Crystal, Space group, Method, Result
Ca4NiO6, R-3c, r²SCAN+U, field gradient Vzz (Ni) 0.21 ×10²¹ V/m²; field gradient's asymmetry (Ni) 0.00; quadrupole coupling size (Ni) 0.822 MHz; highest NQR line (Ni) 0.411 MHz; field gradient Vzz (O) 12.1 ×10²¹ V/m²; field gradient's asymmetry (O) 0.15
Y3Mg2Ni2, Cmmm, DFT-r2SCAN, field gradient Vzz (Ni) 3.55 ×10²¹ V/m²; field gradient's asymmetry (Ni) 0.47